First-principles data

Mg3Pd7Si4 [C2/m] by r²SCAN → imaginary dielectric function ε<sub>2</sub> (interband only) at 3 eV 11, imaginary dielectric function ε<sub>2</sub> (interband only) at 5 eV 6.4
(11-1) Cu1 O6 Pt1 Sr3 surface [C2/c], outermost layer Sr, subsurface Sr and 2 O by r²SCAN → outward shift δz of outer Sr atoms with respect to mid-slab -0.24 angstrom
Hf<sub>0.5</sub>Sc<sub>0.5</sub>O<sub>1.5</sub>N<sub>0.17</sub>/single-layer MoTe<sub>2</sub> stack by r2SCAN with hybrid band edges (remark: a learned potential made the glass; this method failed its lab check) → conduction band offset (CBO, barrier for electrons) 1.89 eV, valence band offset (VBO, barrier for holes) 1.794 eV
Cu2 Si1 [Cmmm] by r²SCAN → lightness in the CIE L*a*b* color space 83, colour parameter a* 1, b* value 6, CIELAB chroma C* 7
O6 Pu1 Rb1 Se1 [P1] by r²SCAN → net magnetization 0.11 μB/atom
Al7 Ca3 Cu2 [R-3m] by r2SCAN, for the best-conducting or the mean polarisation → energy ħω_pl of the lowest plasma resonance (highest-conductivity or mean polarisation) 13.59 eV
RbCrVI6 [P312] by r2SCAN+U+rVV10 → magnetic Curie temperature 53 K, mean-field ordering temperature 136 K, paramagnetic Curie temperature θ<sub>p</sub> 136 K, energy width of the spin-wave spectrum 43 meV
NiPt3Ga [Cmcm] by r2SCAN + spin-orbit coupling → spin magnetization μ₀M 0.20 T
Rh1 Ti2 Zr1 [Immm] by r²SCAN → shortest Ti–Rh bond length 2.76 angstrom, shortest Zr–Rh bond length 2.76 angstrom
TlGaSe2 [I4/mcm], electrons by r2SCAN + spin-orbit coupling (remark: The undoped crystal's own electrons and holes change the coefficient by 10 μV/K or more up to 10¹⁸ per cm³ at 600 K and up to 10¹⁹ at 900 K, and the second set's often at heavier doping and lower temperature too. Those values hang on the gap, and on giving electrons and holes the same relaxation time. r2SCAN usually makes a gap too narrow. HSE06 gives these bands a gap of 0.73 eV) → thermoelectric power (TEP) at 900 K with doping of 1e+18 per cubic centimetre -183 μV K⁻¹, thermoelectric power (TEP) at 900 K with doping of 1e+19 per cubic centimetre -321 μV K⁻¹, thermoelectric power (TEP) at 900 K with doping of 1e+20 per cubic centimetre -169 μV K⁻¹
Al1 Cs1 Sb4 [Pnma], temperature: 600, bands: hse06, carriers: electrons, doping: 19 by AMSET without the carriers' screening of phonons (r2SCAN's bands fitted to HSE06's, with spin-orbit coupling) → relative contribution of polar optical phonons to electron scattering in the pure crystal at 600 K 82 %, 1/τ<sub>POP</sub> (electrons, pure crystal, 600 K) 36.2 per ps, electrical conductivity at an electron concentration of 10¹⁹ cm⁻³ and 600 K (AMSET) 195 S/cm, AMSET-predicted Seebeck coefficient α at 600 K for 10¹⁹ cm⁻³ electron doping -255 μV K⁻¹
Pd4 Pt2 Sr1 [I4/mmm] by r²SCAN → interband ε<sub>2</sub> averaged over 800–2500 nm 33
CsAgOsBr6 [P312] by r2SCAN+rVV10 → EFG tensor eigenvalue V<sub>zz</sub> for Br 34.6 ×10²¹ V/m², size of the Br NMR quadrupolar coupling C<sub>Q</sub> 258 MHz, highest zero-field quadrupole resonance frequency of the Br nuclei 133 MHz
Al1 La1 Se2 [Pm] by r²SCAN → hull distance 120 meV atom⁻¹, cohesion energy 4.72 eV per atom, density ρ 5.38 g/cc
Ag3 Cu2 Pd3 [Immm] by r²SCAN → Drude plasma energy ħΩ_p 5.73 eV, rms Fermi velocity ⟨v_F²⟩^(1/2) 9.02 ×10⁵ m/s, ρ<sub>0</sub> × λ 14.1 ×10⁻¹⁶ Ω m², lowest free-carrier plasma energy 5.07 eV, maximum plasma frequency 6.35 eV, ρλ product along the best axis 11.7 ×10⁻¹⁶ Ω m²
FePS [Pmn21] by r²SCAN → product of resistivity and electron mean free path along the least favourable axis 150 ×10⁻¹⁶ Ω m²
CoIr [P-6m2] by r²SCAN → spectral reflectance R(λ) at 450 nm 69 %, spectral reflectance R(λ) at 550 nm 69 %, spectral reflectance R(λ) at 633 nm 68 %, spectral reflectance R(λ) at 650 nm 69 %
Cs2MnF6 [Fm-3m] by r2SCAN+U → paramagnetic Curie temperature θ<sub>p</sub> -0.67 K
(201) C4 Nb3 Ti1 surface [Cmmm] by r²SCAN → work function φ 3.63 eV
Ge1 Pd1 S2 Se1 [C2/m], calculated at 600 K by r2SCAN+rVV10 → ω at 50% κ<sub>ph</sub> accumulation (100 nm grains) 67 cm-1, ω at 90% κ<sub>ph</sub> accumulation (100 nm grains) 134 cm-1
iron monoboride [Cmcm] by HSE06 (remark: doubtful; without LO-TO splitting) → top zone-centre optical mode 847 cm-1
Fe1 Mn1 Pt2 [Pmmm] by r²SCAN (remark: not the ground state; without LO-TO splitting) → top zone-centre optical mode 261 cm-1
vanadium carbide [Cmcm], with the lattice vectors of VB by LDA → density of electronic states g(E) within roughly 0.2 eV on either side of the Fermi level 0.765 states/eV per atom, average v<sub>F</sub> 3.668 10⁵ m/s
Mg1 Sn2 Zn1 [P4/mmm], Mössbauer signal from 119Sn nuclei by r²SCAN → δ<sub>IS</sub> (Sn, rel. to CaSnO<sub>3</sub> or SnO<sub>2</sub>) 2.58 mm/s, quadrupole splitting ΔE<sub>Q</sub> of Sn -0.76 mm/s, EFG tensor eigenvalue V<sub>zz</sub> for Sn 8.97 ×10²¹ V/m², asymmetry parameter η of the Sn EFG tensor 0.41